DFT results

crystal  space group  functional  density of states N(E) averaged over approximately EF ± 0.4 eV [states/eV per atom]
Nb6PtGe  Pm-3  optB88-vdW  1.204
CaFeNiSi2  I-4m2  PBEsol  0.585